Calculated properties

Pt5Pr [P6/mmm, no. 191] / DFT (PBE) (remark: 4f moments left out) / net spin moment: 0.00 Bohr magnetons per atom
Cs2PoSeS [Imm2, no. 44], start: r²SCAN / G0W0 from r2SCAN / minimum direct G0W0 band gap (r2SCAN starting point): 1.74 eV / offset of the smallest direct gap above the band gap in G0W0 starting from r2SCAN: 0.08 eV
KBaSb [P63/mmc] / r2SCAN meta-GGA / ΔEf: -1.02 eV atom⁻¹
SrMg5Sn3 [P4/mmm] / r2SCAN meta-GGA / ΔE vs. competing phases: 76 meV/atom / DOS at EF: 0.26 per eV per atom